DFT results

Nb2WGa2 (space group P4/mbm)
functional: r²SCAN
Ga 4p orbital occupancy per atom: 2.3
barycentre of the filled part of the Ga 4p band referenced to the Fermi energy: -3.48 eV

CuNi<sub>2</sub>Ti<sub>2</sub> (space group P4/mbm)
functional: r²SCAN
real dielectric function ε<sub>1</sub>(633 nm): 4.9
Im(ε) at 633 nm: 27

U<sub>3</sub>MgTl<sub>4</sub>Te<sub>8</sub> (space group R-3m)
functional: r2SCAN+rVV10
total magnetic moment per atom: 0.5 Bohr magnetons per atom

Au<sub>2</sub>YSi<sub>2</sub> (space group I4/mmm), [110], [001] shear strain component = +6.75%
functional: PET-MAD-S 1.6 (machine-learned potential)
lowest zone-center optical phonon frequency (negative if imaginary): 42.68 cm-1

Al3VO6 (space group R3), temperature: 300, grain: 20
functional: r2SCAN+U
remark: without scattering by spins
largest eigenvalue of κ<sub>lat</sub> (r2SCAN+U, phonon BTE, T = 300 K): 17.23 W/(m K)
average κ<sub>L</sub> at room temperature without isotope scattering (r2SCAN+U, phonon BTE): 17.18 W/(m K)
lattice thermal conductivity along the a axis at room temperature from the Boltzmann transport equation with r2SCAN+U: 17.23 W/(m K)
lattice thermal conductivity along the b axis at room temperature (BTE, r2SCAN+U): 17.23 W/(m K)
c-axis lattice thermal conductivity at room temperature from the Boltzmann transport equation with r2SCAN+U: 17.05 W/(m K)

Ba<sub>3</sub>Te<sub>2</sub>Se (space group Immm)
functional: r2SCAN+rVV10 shifted to the HSE06 gap
long-wavelength refractive index: 2.29
ion-clamped dielectric constant: 5.25
n at 589 nm: 2.48
birefringence in the long-wavelength limit: 0.005
optical anisotropy Δn (589 nm): 0.007
lowest photon energy with direct absorption coefficient α<sub>dir</sub> ≥ 1 μm⁻¹: 2.71 eV

Al<sub>5</sub>PdTi (space group P4/mmm)
functional: r²SCAN
single-crystal elastic constant C11: 215 GPa
single-crystal elastic constant C12: 43.2 GPa
single-crystal elastic constant C13: 86.9 GPa
single-crystal elastic constant C33: 198 GPa
single-crystal elastic constant C44: 65.7 GPa
single-crystal elastic constant C66: 44.5 GPa

tantalum diantimonide (20-1)/strontium selenide (100) interface
functional: r2SCAN+rVV10
shortest interatomic distance across the interface: 3.28 Å
interface dipole barrier: 0.95 eV

Ni<sub>2</sub>Tl<sub>2</sub>RbF<sub>7</sub> (space group I4/mmm)
functional: r2SCAN+U
ΔE<sub>f</sub>: -2.3 eV/atom

PaOI (space group R-3m)
functional: r2SCAN+rVV10 shifted to the HSE06 gap
long-wavelength refractive index: 3.74
ion-clamped dielectric constant: 14.0
n at 589 nm: 2.47
birefringence in the long-wavelength limit: 0.562
optical anisotropy Δn (589 nm): 1.371
lowest photon energy with direct absorption coefficient α<sub>dir</sub> ≥ 1 μm⁻¹: 0.80 eV

C<sub>18</sub>H<sub>17</sub>FO<sub>4</sub> (space group P-1)
functional: HSE
calculated smallest direct gap: 2.56 eV
calculated energy gap including spin-orbit interaction: 2.54 eV

Y<sub>3</sub>Lu<sub>5</sub>O<sub>12</sub> (space group I2<sub>1</sub>2<sub>1</sub>2<sub>1</sub>)
functional: r²SCAN
max. longitudinal piezo coefficient e: 0.02 C m⁻²
effective d<sub>33</sub> along the optimum direction: 0.1 pC/N
maximum shear piezoelectric charge constant: 0.3 pC/N
magnitude of d<sub>h</sub>: 0.0 pC/N
maximum longitudinal g coefficient: 0.9 mV m/N
largest squared electromechanical coupling coefficient for thickness vibration: 0.0 %

In<sub>5</sub>Bi<sub>3</sub>S<sub>12</sub> (space group C2/m)
functional: r²SCAN
single-crystal elastic constant C46: 0.2 GPa

In<sub>3</sub>Pt<sub>2</sub>Ca (space group Pn-3m)
functional: r²SCAN
shear modulus μ: 18.3 GPa
E: 51.1 GPa
Poisson coefficient: 0.40
density ρ: 9.24 g/cm^3
bulk modulus B: 83.9 GPa
universal anisotropy: 0.98

Ta3Zr2CN4 (space group P3m1)
functional: r²SCAN
density ρ: 11.46 g/cm^3
mean distance to the closest neighbouring atom: 2.235 Å
lattice constant a: 3.024 Å
length of lattice vector c: 14.51 Å
mean Zr-site bond distance (CN = 6): 2.333 Å

La2CuIn8 (space group P4/mmm)
functional: r²SCAN
cell volume per atom: 25 A^3/atom